Computed values

Compound, Space group, Case, Functional, Result
ScZr6Co2, "Immm, orthorhombic", -, r²SCAN, energy above the ground-state hull 127 meV/atom; cohesive energy (E_coh) 5.32 eV atom⁻¹; total density of states (TDOS) at EF 1.20 per eV per atom; bare Sommerfeld coefficient 25.47 mJ/(mol K²); ρ 6.44 g/cc
Hf3Ni2CuZn3, "P-62m, hexagonal", -, r²SCAN, energy above the ground-state hull 0.0 meV/atom; cohesive energy (E_coh) 4.49 eV atom⁻¹; total density of states (TDOS) at EF 0.63 per eV per atom; bare Sommerfeld coefficient 13.50 mJ/(mol K²); ρ 11.08 g/cc; ΔHf (incl. SOC) -0.411 eV atom⁻¹
Ca2SnVO6, "P21/c, monoclinic", -, r²SCAN+U, vibrational entropy S_vib at T = 50 K 7 J/(mol K); vibrational entropy S_vib at T = 100 K 37 J/(mol K); vibrational entropy S_vib at T = 200 K 117 J/(mol K); vibrational entropy S_vib at T = 298 K 187 J/(mol K); vibrational entropy S_vib at T = 600 K 339 J/(mol K); vibrational entropy S_vib at T = 1000 K 461 J/(mol K)
TaWMo2N4, "P-3m1, trigonal", at a pressure of 3 GPa, PBEsol+DMFT, electronic heat capacity coefficient 6.992 mJ/(mol K²)
IrIn5, I4/mcm, -, "a learned potential, harmonic, on a structure that the potential relaxed and DFT didn't", "edge ratio ν_high/ν_low of the lowest-lying vibrational band gap predicted by an ML potential (1 for a gapless spectrum) 1.21; ZPE (MLIP) 19.5 meV/atom; S_vib (298 K, MLIP) 268.8 J/(mol K)"
BaNi2Ge2, "Fmmm, orthorhombic", -, PBEsol+DMFT, electronic heat capacity coefficient 7.810 mJ/(mol K²)
La2Ru3Pt, "R-3m, rhombohedral", -, PBEsol+DMFT, electronic heat capacity coefficient 10.818 mJ/(mol K²)
TiCu2Al, "P63/mmc, hexagonal", -, PBEsol+DMFT, electronic heat capacity coefficient 4.580 mJ/(mol K²)